DFT (r2SCAN) predicts that Zn<sub>3</sub>CuNi<sub>2</sub>Sc<sub>3</sub> (P-62m) has a ΔE<sub>hull</sub> of 15 meV per atom, an E<sub>coh</sub> of 3.72 eV atom⁻¹, a total DOS at the Fermi energy of 0.73 per eV per atom, a γ<sub>band</sub> of 15.48 mJ/(mol K²) and a mass density of 6.09 g/cc.
DFT (r2SCAN) gives In<sub>6</sub>PdSr (P4/mmm) a ΔE<sub>hull</sub> of 5 meV per atom, an E<sub>coh</sub> of 2.97 eV atom⁻¹, a total DOS at the Fermi energy of 0.31 per eV per atom, a γ<sub>band</sub> of 5.92 mJ/(mol K²) and a mass density of 7.06 g/cc.
DFT (r2SCAN) predicts that PdRb<sub>2</sub>F<sub>6</sub> (Fm-3m) has an entropy of lattice vibrations at 50 K of 45.9 J/(mol K), an entropy of lattice vibrations at 100 K of 111.6 J/(mol K), an entropy of lattice vibrations at 200 K of 211.5 J/(mol K), an entropy of lattice vibrations at 298 K of 283.5 J/(mol K), an entropy of lattice vibrations at 600 K of 427.5 J/(mol K) and an entropy of lattice vibrations at 1000 K of 538.2 J/(mol K).
PET-OMAD-S (machine-learned potential) predicts that TaMoN2 (Cmc21) has a lowest zone-centre optic mode frequency (negative when imaginary) of 155.8 cm^-1, an average linear CTE at 300 K of 5.686 ×10⁻⁶ K⁻¹, a Grüneisen parameter at 300 K of 1.813, a constant-pressure heat capacity at 300 K of 77.80 J/(mol K) and a S at 298.15 K of 72.20 J/(mol K).
DFT (r2SCAN) gives TaNbFe (Ima2) a ΔE<sub>hull</sub> of 88 meV per atom, an E<sub>coh</sub> of 6.32 eV atom⁻¹, a total DOS at the Fermi energy of 0.81 per eV per atom, a γ<sub>band</sub> of 5.73 mJ/(mol K²), a mass density of 11.54 g/cc and a ΔE<sub>f</sub> with SOC of 0.019 eV atom⁻¹.
DFT (r2SCAN) gives Ir<sub>6</sub>YGe<sub>4</sub> (P-6m2) a ΔE<sub>hull</sub> of 3 meV per atom, an E<sub>coh</sub> of 6.21 eV atom⁻¹, a total DOS at the Fermi energy of 0.32 per eV per atom, a γ<sub>band</sub> of 8.2 mJ/(mol K²), a mass density of 14.78 g/cc and a ΔE<sub>f</sub> with SOC of -0.506 eV atom⁻¹.
DFT (r2SCAN) gives Rh<sub>2</sub>Ni<sub>2</sub>Hf<sub>3</sub>As<sub>4</sub> (Pm) a ΔE<sub>hull</sub> of 54 meV per atom, an E<sub>coh</sub> of 5.45 eV atom⁻¹, a total DOS at the Fermi energy of 0.55 per eV per atom, a γ<sub>band</sub> of 14.3 mJ/(mol K²), a mass density of 10.58 g/cc and a ΔE<sub>f</sub> with SOC of -0.838 eV atom⁻¹.
DFT (r2SCAN) predicts that BaRhPdSb2 (P4/nmm) has a ΔE<sub>hull</sub> of 32 meV per atom, an E<sub>coh</sub> of 4.15 eV atom⁻¹, a total DOS at the Fermi energy of 0.63 per eV per atom, a γ<sub>band</sub> of 7.45 mJ/(mol K²), a mass density of 8.16 g/cc and a ΔE<sub>f</sub> with SOC of -0.807 eV atom⁻¹.